Computed values

At the r²SCAN50 level, Cd₃Hg₂S₄Te (space group Imm2) (pressure: 1 GPa) shows a calculated minimum direct energy gap of 3.002 eV.
According to revM06, SiBr₄ (silicon tetrabromide) (space group I-43m) (pressure: 2 GPa) has a calculated minimum direct energy gap of 7.022 eV.
At the ωB97X level, C₄H₁₀Cl₂N₁₀Zn (space group C2/c) ((001)-plane biaxial strain: +1.2%) shows a calculated minimum direct energy gap of 10.55 eV.
According to SG4, Ag₂PtF₆ (space group R-3) (sheared by +1.5% between the [1-100] and [0001] axes) has a calculated minimum direct energy gap of 2.287 eV.
At the r²SCAN+D3(BJ) level, K2PdS2 (space group Immm) shows a calculated minimum direct energy gap of 1.864 eV.
According to HSE, Rb2MgIBr3 (space group Immm) (at 6 GPa) has a calculated minimum direct energy gap of 5.326 eV.
At the HSE06+D3(BJ) level, Hf₃PtS₇Se (space group P3m1) shows a calculated minimum direct energy gap of 1.973 eV and a hole conductivity effective mass (directional harmonic mean) of 0.901 mₑ.
At the PBE0-1/3 level, InAl2P2Sb (space group Imm2) (on the lattice of InAl2P2As) shows a calculated minimum direct energy gap of 1.932 eV.